First-principles data

r2SCAN+U+rVV10 predicts that orthorhombic WCs3Cl8 (Cmc2_1) has an energy above hull of 68 meV/atom and a density of 3.72 g/cm³.
r2SCAN+rVV10 gives orthorhombic C16H16O7 (Fdd2) an energy above hull of 285 meV/atom, a cohesive energy of 4.94 eV/atom and a density of 1.59 g/cm³.
r2SCAN+U gives CrTiV2O6 (R3) an energy above hull of 14 meV/atom and a density of 4.87 g/cm³.
r²SCAN gives tetragonal Au3K2Cs (P4/mmm) an energy above hull of 29 meV/atom, a cohesive energy of 2.43 eV/atom, a density of 6.76 g/cm³ and a formation energy with spin-orbit coupling of -0.260 eV/atom.
r²SCAN predicts that trigonal GaYTeO6 (P-31c) has an energy above hull of 0.0 meV/atom, a cohesive energy of 5.17 eV/atom, a density of 5.76 g/cm³ and a formation energy with spin-orbit coupling of -2.238 eV/atom.
r2SCAN+U predicts that LiVMoO4Cl (P21/m) has an energy above hull of 125 meV/atom and a density of 3.46 g/cm³.
r2SCAN+rVV10 gives monoclinic SnPuCl5 (P2_1/m) an energy above hull of 76 meV/atom, a cohesive energy of 3.84 eV/atom, a density of 4.69 g/cm³ and a formation energy with spin-orbit coupling of -1.861 eV/atom.
r²SCAN gives orthorhombic Ag3BaF6 (Cmmm) an energy above hull of 57 meV/atom, a cohesive energy of 3.66 eV/atom and a density of 5.27 g/cm³.
r²SCAN gives orthorhombic K2H5B (Imm2) an energy above hull of 54 meV/atom, a cohesive energy of 2.81 eV/atom and a density of 1.40 g/cm³.
r²SCAN gives orthorhombic potassium superoxide (KO2) (Immm) an energy above hull of 0.0 meV/atom, a cohesive energy of 3.12 eV/atom and a density of 2.34 g/cm³. Experiment gives KO2 (I4/mmm) a density of 2.14 g/cm³ (calculated from lattice constants, X-ray).
r2SCAN+rVV10 gives Pb5SnBr12 (C2/m) an energy above hull of 42 meV/atom, a cohesive energy of 3.02 eV/atom, a density of 5.59 g/cm³ and a formation energy with spin-orbit coupling of -0.895 eV/atom.
r²SCAN gives monoclinic NpCo2Ag2S6 (C2/m) an energy above hull of 89 meV/atom, a cohesive energy of 4.11 eV/atom, a density of 6.35 g/cm³ and a formation energy with spin-orbit coupling of -0.717 eV/atom.
r²SCAN gives monoclinic barium orthogermanate (Ba2GeO4) (P2_1/c) an energy above hull of 0.0 meV/atom, a cohesive energy of 5.48 eV/atom and a density of 5.72 g/cm³. When Ba2GeO4 (orthorhombic, Pnma) is measured, the density is 5.71 g/cm³.
r2SCAN+rVV10 gives monoclinic TlKSiSe3 (C2/m) an energy above hull of 0.0 meV/atom, a cohesive energy of 3.54 eV/atom, a density of 4.77 g/cm³ and a formation energy with spin-orbit coupling of -0.818 eV/atom.
r²SCAN predicts that orthorhombic CuAsF7 (Imma) has an energy above hull of 0.0 meV/atom, a cohesive energy of 3.56 eV/atom and a density of 3.58 g/cm³.
r2SCAN+rVV10 predicts that tetragonal V3Nb2Ag15S20 (P-42m) has an energy above hull of 51 meV/atom, a cohesive energy of 3.89 eV/atom and a density of 4.10 g/cm³.
r²SCAN predicts that monoclinic ZnGeP2O8 (C2/m) has an energy above hull of 23 meV/atom, a cohesive energy of 5.02 eV/atom and a density of 4.23 g/cm³.
r2SCAN+U predicts that rhombohedral VAgLi2Cl6 (R3) has an energy above hull of 18 meV/atom and a density of 3.11 g/cm³.
r2SCAN+rVV10 gives monoclinic Tm2TbTl3Se6 (C2/m) (remark: 4f levels left out) an energy above hull of 0.0 meV/atom, a density of 7.83 g/cm³ and a formation energy with spin-orbit coupling of -1.567 eV/atom.
r²SCAN gives BaPdCr2O8 (P-3) an energy above hull of 40 meV/atom, a cohesive energy of 4.90 eV/atom and a density of 4.42 g/cm³.
r²SCAN gives tetragonal Zn4Eu8Ba5O21 (I4/m) an energy above hull of 0.0 meV/atom, a cohesive energy of 5.21 eV/atom and a density of 7.37 g/cm³.
r²SCAN gives monoclinic OsCdNa2O6 (P2_1/c) an energy above hull of 13 meV/atom, a cohesive energy of 4.20 eV/atom, a density of 6.07 g/cm³ and a formation energy with spin-orbit coupling of -1.364 eV/atom.
r2SCAN+rVV10 gives rhombohedral ZnK4As2 (R-3m) an energy above hull of 0.0 meV/atom, a cohesive energy of 2.21 eV/atom and a density of 2.47 g/cm³.
r²SCAN predicts that CsSr2OsO5 (Immm) has an energy above hull of 0.0 meV/atom, a cohesive energy of 5.15 eV/atom, a density of 6.72 g/cm³ and a formation energy with spin-orbit coupling of -2.193 eV/atom.
r2SCAN+rVV10 predicts that CsRb3W2S8 (P-3m1) has an energy above hull of 104 meV/atom, a cohesive energy of 4.27 eV/atom, a density of 3.36 g/cm³ and a formation energy with spin-orbit coupling of -1.068 eV/atom.
r2SCAN+rVV10 gives chalcopyrite ZnSiSb2 an energy above hull of 40 meV/atom, a cohesive energy of 3.02 eV/atom, a density of 5.16 g/cm³ and a formation energy with spin-orbit coupling of 0.000 eV/atom.
r²SCAN gives YCu3Se3 (R-3) an energy above hull of 17 meV/atom, a cohesive energy of 4.21 eV/atom and a density of 6.21 g/cm³. Measurements on YCu3Se3 (trigonal, P-3) find a density of 5.8 g/cm³ (X-ray).
r²SCAN predicts that cubic strontium lutetium oxide (SrLu2O4) (Fd-3m) has an energy above hull of 39 meV/atom, a cohesive energy of 6.71 eV/atom and a density of 7.51 g/cm³.
r²SCAN predicts that monoclinic GaYSrS4 (P2_1/m) has an energy above hull of 83 meV/atom, a cohesive energy of 4.78 eV/atom and a density of 3.74 g/cm³.
r2SCAN+rVV10 predicts that C20H12Ag2O4 (C2/c) has an energy above hull of 230 meV/atom, a cohesive energy of 5.40 eV/atom and a density of 2.27 g/cm³.
r2SCAN+rVV10 predicts that orthorhombic Li2RbAs (Pmmn) has an energy above hull of 0.0 meV/atom, a cohesive energy of 2.49 eV/atom and a density of 2.94 g/cm³.
r²SCAN predicts that monoclinic CdCuRbO2 (P2/c) has an energy above hull of 48 meV/atom, a cohesive energy of 3.37 eV/atom and a density of 5.30 g/cm³.